compound  system  method  mean absorption of a small sphere in water from 400 to 700 nm [μm² per μm³]  mean absorption of a small sphere in water from 700 to 1350 nm [μm² per μm³]  mean ε2 of the transitions between bands from 800 to 2500 nm
half-Heusler MgPtSb  wavelength: 633, thickness: 10  DFT-PBEsol  19.6  10.2  10.6